DFT results

lithium-doped Cu2O with a dopant concentration of 10^18 cm⁻³, annealed at 400 °C after growth at 600 °C, an anion share of 0.2 and a hydrogen partial pressure of 10^−2 bar
functional: our DFT code (r²SCAN)
remark: hydrogen from H2 or its compound with the anion, whichever gives it the lower chemical potential
acceptor ionization energy: 0.145 eV
log10 of the compensating charge density in cm⁻³: 13.69

4H-SiC crystal grown in hydrogen (10^−1 bar, 2200 °C, anion share 1) with Al incorporated at 10^20.4 cm⁻³
functional: HSE06 with charged-cell correction
remark: hydrogen from H2 or its compound with the anion, whichever gives it the lower chemical potential
acceptor ionization energy: 0.213 eV

MoS2, doped with 10^15.7 cm⁻³ Ti, grown at 675 °C with anion share 1
functional: VASP (PBEsol with hybrid band edges)
acceptor ionization energy: 0.361 eV
solute supersaturation Δμ: -0.330 eV

BAs:Be ([Be] = 10^18 cm⁻³, growth temperature 900 °C, anion share 1)
functional: HSE (25% exact exchange, 33% in cubic BN)
acceptor ionization energy: 0.0488 eV